Computed values

Calculations on interstitial H in Sr3TeS2 (Immm) with DD-RSH-CAM yield a (+/−) transition level above the valence band of 1.89 eV and a (+/−) transition level below the conduction band of 1.37 eV. Calculations on Ruddlesden–Popper Sr3Fe2O5F2 with r2SCAN meta-GGA yield a B0 of 117 GPa. Calculations on BaPtAl3 (I4mm, no. 107) (at the lattice parameters of BaPtSi3) with DFT (PBEsol) yield a lowest Γ-point phonon frequency excluding acoustic modes (imaginary reported as negative) of 77.05 cm-1. Measurements on WB (β, orthorhombic Bf CrB-type, Cmcm) find a Young's modulus of 608 GPa. With r²SCANh, we obtain for alpha-WB (I41/amd) an isotropic modulus of rigidity of 232 GPa, a polycrystalline elastic modulus E of 576 GPa, a Poisson's ratio of a randomly oriented polycrystal of 0.242, an elastic tensor component C11 of 624 GPa, an elastic tensor component C12 of 245 GPa and an elastic tensor component C13 of 242 GPa. Calculations on Pd4AgAu4 (I4/mmm) with r2SCAN meta-GGA yield a Drude plasma frequency of 5.82 eV, an rms band velocity at the Fermi level of 6.88 ×10⁵ m/s, a product of electrical resistivity ρ and carrier mean free path λ of 11.4 ×10⁻¹⁶ Ω m², a min. plasma freq. of 5.75 eV, a largest intraband plasma frequency of 5.86 eV and a ρλ product along the best axis of 11.4 ×10⁻¹⁶ Ω m². Calculations on C4H8BNaO4 (C2/c, no. 15) with r²SCAN+rVV10 yield a me* (DOS) of 2.0 m_e, an effective density of states in the conduction band at 300 K of 7.2e+19 cm^-3, a gap to the next-higher conduction band of 0.59 eV, a hole effective mass of 3.8 m_e, a hole DOS effective mass of 4.5 m_e and a VB effective density of states at 300 K of 2.4e+20 cm^-3. With r2SCAN meta-GGA, we obtain for SrSF (Cmce, no. 64) a hole effective mass along c of 0.53 m_e and a hole effective mass along the b axis of 0.53 m_e. Calculations on In0.1875Al0.8125P/In0.0625Al0.25Ga0.6875P on AlP0.75Sb0.25(110) with HSE06 + SOC yield an Ec(In0.0625Al0.25Ga0.6875P) - Ec(In0.1875Al0.8125P) of 0.182 eV, an Ev(In0.1875Al0.8125P) - Ev(In0.0625Al0.25Ga0.6875P) of -0.367 eV, a computed bandgap of In0.1875Al0.8125P of 2.16 eV and a computed bandgap of In0.0625Al0.25Ga0.6875P of 1.97 eV. With r2SCAN meta-GGA, we obtain for ZnSnWO6 (P-31c, no. 163) a Pugh's ratio B/G of 2.26, a vl of 6.46 km/s, a transverse elastic wave velocity vt of 3.41 km/s, an average speed of sound of 3.81 km/s, a Debye temperature (ΘD) of 508 K and a minimum lattice thermal conductivity κ_min of 1.5 W/m-K. Calculations on K2CoO3 (Cmcm, no. 63) with r²SCAN + SOC yield an orbital moment μL of Co for spins parallel to the c axis of 0.043 μ_B and a mL(Co) with spins along the a direction of 0.040 μ_B. With HSE06 hybrid DFT, we obtain for chalcopyrite zinc tin nitride ((001) in-plane biaxial strain of +0.5%) (remark: without LO-TO splitting) a maximum zone-center phonon frequency (no LO-TO splitting) of 683 cm-1. With r2SCAN meta-GGA, we obtain for Cu2Ag2AuZn2 (C2/m) a copper 3d occupation number per atom of 9.8, an occupied Cu 3d band centre relative to EF of -2.82 eV, a silver 4d occupation number per atom of 9.9, an occupied Ag 4d band centre relative to EF of -5.33 eV, a gold 5d occupation number per atom of 9.8 and an occupied Au 5d band centre relative to EF of -5.08 eV.